* HfPtCu₂ in P4/mmm: BEEF-vdW conventional cell volume (4 atoms) 62.67 Å³
* diniobium carbide (Nb₂C) in P3̄m1: MACE-MPA-0 (machine-learned potential) conventional cell volume 42.18 Å³, number of atoms in the cell 3
* Hf₂Ge₂SeS in P4mm: N12 conventional cell volume (6 atoms) 103.3 Å³
* MgPd₂Si in Fm3̄m: r2SCAN conventional cell volume 229.6 Å³, number of formula units Z 4
* Ba₃Au₂Ge₄ in C2/m: PBEsol conventional cell volume 490.6 Å³, number of atoms in the cell 18
* TiCo₃Al₂ in P4/mmm: r2SCAN (remark: doubtful) conventional cell volume (Z = 1) 71.95 Å³
* SrPd in R-3m: HISS+SOC conventional cell volume (hexagonal axes, 12 atoms) 421.3 Å³
* B1 radium selenide: PBEsol+SOC conventional cell volume (8 atoms) 306.7 Å³
* LiNi₂Si in Fm3̄m: AM05 conventional cell volume (16 atoms) 164.5 Å³
* Te₃Se₃ in R3: HSEsol conventional cell volume (hexagonal axes) 541.4 Å³, number of atoms in the cell 18, volume per atom 30.08 Å³
* FeGaZn in Pmmm: MACE-MPA-0 (machine-learned potential) conventional cell volume (3 atoms) 47.53 Å³
* MgHg₂S₃ in Cmc2₁: r2SCAN conventional cell volume 595.9 Å³, number of formula units Z 4, volume per atom 24.83 Å³
* MgMnS₂ in Pnnm: r2SCAN+rVV10 conventional cell volume (Z = 2) 138.7 Å³, volume per atom 17.34 Å³
* monoclinic benzene (C₆H₆): HSE06+D3 (remark: doubtful: two programs disagree under rVV10) conventional cell volume (Z = 2) 229.4 Å³, volume per atom 9.559 Å³
* KLiS in P4/nmm: r2SCAN conventional cell volume (Z = 2) 129.2 Å³, volume per atom 21.53 Å³
* Nb2ReZn in P4/mmm: HSE06 conventional cell volume 64.56 Å³, number of formula units Z 1
* layered perovskite Sr2RuO4 in I4/mmm: optB86b-vdW conventional cell volume 189.8 Å³, number of formula units Z 2
* cubic indium phosphide in F4̄3m: PBE conventional cell volume 211.1 Å³, number of formula units Z 4
* B19 TiPd in Pmma: SCAN conventional cell volume 60.71 Å³, number of formula units Z 2
* BaMg in P4/mmm: MACE-MPA-0 (machine-learned potential) conventional cell volume 81.28 Å³, number of formula units Z 1
* Pb₂BiTaO₆ in Pmm2: LDA conventional cell volume 161.7 Å³, number of formula units Z 1
* CsReCl₆ in C2/c: r2SCAN+rVV10 conventional cell volume 863.4 Å³, number of atoms in the cell 32
* Ba2OsBiO6 in R-3: AM05 (remark: not the ground state) conventional cell volume (hexagonal axes, 30 atoms) 457.6 Å³
* GeSiO₄ in C2: MACE-MPA-0 (machine-learned potential) conventional cell volume 397.0 Å³, number of formula units Z 4
* antiperovskite Sr3SnO in Pm-3m: HSE06 conventional cell volume 136.7 Å³, number of atoms in the cell 5
* MoRhAl₂ in P4/mmm: r2SCAN conventional cell volume (4 atoms) 56.62 Å³
* rubidium tetraperoxoniobate (Rb₃Nb(O₂)₄) in I4̄2m: r2SCAN+rVV10 conventional cell volume (24 atoms) 389.3 Å³, volume per atom 16.22 Å³
* LiSrN in P4₂/mmc: r2SCAN conventional cell volume (Z = 2) 108.1 Å³
* Ni3InP5 in Pmn21: r2SCAN+rVV10 conventional cell volume (72 atoms) 1063 Å³
* Cs₂NaPbF₆ in Fm3̄m: r2SCAN conventional cell volume 755.6 Å³, number of atoms in the cell 40
* stannite CuZn2InS4 in I-42m: PET-MAD-S 1.6 (machine-learned potential) conventional cell volume 326.3 Å³, number of formula units Z 2
* URhAl in P6̄2m: r2SCAN (remark: doubtful) conventional cell volume 168.8 Å³, number of atoms in the cell 9, volume per atom 18.76 Å³